DFT results

## NaLiScSbS4 (space group P2/m)
revTPSS results
mh* (harmonic average over directions): 0.318 m0

## Fr2NaScBr2Cl4 (space group I4/mmm)
DFT-PBEsol results
mh* (harmonic average over directions): 1.408 m0
Voigt–Reuss–Hill shear modulus: 11.36 GPa
E_Hill: 28.75 GPa
single-crystal elastic constant C11: 39.68 GPa
single-crystal elastic constant C12: 12.65 GPa